Calculated properties

## YCoAl [Pnma]
r2SCAN results
shear modulus: 45.6 GPa
E-modulus: 115 GPa
Poisson ratio (ν): 0.27
D_calc: 5.39 g/cm^3
incompressibility K: 82.4 GPa
Ranganathan–Ostoja-Starzewski anisotropy index: 0.51

## PtMo3N [Pm-3m, no. 221]
r2SCAN results
shear modulus: 159 GPa
E-modulus: 406 GPa
Poisson ratio (ν): 0.28
D_calc: 12.2 g/cm^3
incompressibility K: 302 GPa
Ranganathan–Ostoja-Starzewski anisotropy index: 0.32